DFT results

crystal  symmetry  functional  result
tetragonal thallium monoselenide  -  PET-OMAD-S (machine-learned potential)  cell volume (Z = 8) 440.0 Å³
TlAsO3  Pma2  HSE06  cell volume 190.7 Å³; number of atoms in the cell 10
orthorhombic CNReU  Pnma  r2SCAN  cell volume 196.3 Å³; number of atoms in the cell 16
YAlO3  Pnma  PBE  cell volume (Z = 4) 208.7 Å³
monoclinic HgIn₄SeTe₂  P2/m  PBEsol  cell volume 218.6 Å³; number of formula units Z 1
tetragonal AlAsHf₄  I422  r2SCAN  cell volume (12 atoms) 232.7 Å³; volume per atom 19.39 Å³
orthorhombic Nb₂Pd₂Pt  Cmcm  r2SCAN  cell volume (Z = 4) 319.4 Å³
trigonal InMoN₂  P-3m1  r²SCAN+rVV10  cell volume (Z = 2) 103.4 Å³
Rh3Co2Al5  C2/m  PBE  cell volume (20 atoms) 256.4 Å³; volume per atom 12.82 Å³
AuInCl4  C2/m  PBE+D3(BJ)  cell volume 311.8 Å³; number of atoms in the cell 12
tetragonal zinc tetraphosphide  P4₁2₁2  PBEsol  cell volume 354.8 Å³; number of formula units Z 4
low cristobalite (silica)  -  PBEsol  cell volume (12 atoms) 177.6 Å³
cubic Nb₃Rh  Fm-3m  HSE06  cell volume 263.7 Å³; number of formula units Z 4; volume per atom 16.48 Å³
cubic PbSc₄Te₃  Pm-3m  GAM  cell volume 213.4 Å³; number of formula units Z 1
monoclinic AlAsGa₃N₃  Pm  PBEsol  cell volume (Z = 1) 109.4 Å³
TlBiSeTe  R3m  PET-OMat-S (machine-learned potential)  cell volume (hexagonal axes, 12 atoms) 404.4 Å³
2H-WSe2  P63/mmc  LDA  cell volume (Z = 2) 117.1 Å³
tetragonal Si₂WZr₂  P4/mbm  r2SCAN  cell volume (Z = 2) 170.3 Å³
orthorhombic BaCuO₅Yb₂  Pnma  r²SCAN+D3  cell volume (Z = 4) 470.9 Å³
CaZnSn  P63mc  r2SCAN  cell volume 141.6 Å³; number of atoms in the cell 6
rhombohedral molybdenum(III) oxide  R-3c  r²SCANh  cell volume (hexagonal axes, 30 atoms) 321.0 Å³
orthorhombic CdO₄Zn₃  Amm2  PBEsol  cell volume 214.4 Å³; number of formula units Z 2; volume per atom 13.40 Å³
monoclinic F₆FeMn  P2₁/c  r²SCAN+U  cell volume (Z = 2) 203.5 Å³; volume per atom 12.72 Å³
hexagonal BCoDyMn₃  P6/mmm  PBE  cell volume 157.9 Å³; number of atoms in the cell 12
MnNi2Sb  P4/mmm  PET-OMat-S (machine-learned potential)  cell volume (Z = 1) 54.55 Å³
rhombohedral Ag₃Rb₃Sb₂  R-3m  OFR2  cell volume (hexagonal axes) 782.3 Å³; number of formula units Z 3
orthorhombic Ag₂CdIn  Pmm2  SevenNet-l3i5 (machine-learned potential)  cell volume 80.93 Å³; number of atoms in the cell 4
2H-molybdenum diselenide  P6₃/mmc  r²SCAN+rVV10  cell volume (6 atoms) 123.9 Å³; volume per atom 20.65 Å³
monoclinic Cd₃HgTe₅Zn  Cm  PET-OMAD-S+D3(BJ) (machine-learned potential)  cell volume 634.6 Å³; number of formula units Z 2
cubic BaRhSb  P2₁3  r2SCAN  cell volume (12 atoms) 350.2 Å³
rhombohedral Be₆C₂N₂Zn  R-3m  r2SCAN  cell volume (hexagonal axes) 236.6 Å³; number of atoms in the cell 33
monoclinic Au₅Nb  P2/m  PBEsol  cell volume (6 atoms) 102.9 Å³